- Y-Ru-Au compound Y5RuAu2 (Pbam): r2SCAN unit cell volume 402.1 Å³, number of atoms in the cell 16
- GaTiSbO6 (Pbcn): r²SCAN+rVV10 unit cell volume (Z = 4) 374.8 Å³
- Ra2SrI6 (P-3m1): r²SCAN+rVV10 unit cell volume (Z = 1) 424.5 Å³
- KBiSTe (R3m): PET-OMAD-S (machine-learned potential) unit cell volume (hexagonal axes) 373.3 Å³, number of formula units Z 3
- Ga4PAs3 (Amm2): GFN1-xTB (tight binding) unit cell volume (16 atoms) 377.8 Å³, volume per atom 23.61 Å³
- Pt2GeSi (Pmc2_1): PET-OMat-S (machine-learned potential) unit cell volume 128.7 Å³, number of formula units Z 2
- AlGaN2 (Cm): WC unit cell volume (24 atoms) 264.8 Å³, volume per atom 11.03 Å³
- calcium palladium silicide (CaPd3Si2) (P6/mmm): rMS-RPBEl unit cell volume (6 atoms) 102.6 Å³
- yttrium bismuth copper sulfide (YBiCu2S4) (P2/m): r2SCAN unit cell volume (8 atoms) 171.0 Å³
- RbNa2ReO4 (I-4): PBEsol unit cell volume 266.7 Å³, number of atoms in the cell 16
- Rb3BaGd2Lu2O7N (Cm): r²SCAN+rVV10 unit cell volume (32 atoms) 536.3 Å³, volume per atom 16.76 Å³
- CaAu3 (I4/mmm): PET-MAD-S 1.6 (machine-learned potential) unit cell volume 157.8 Å³, number of atoms in the cell 8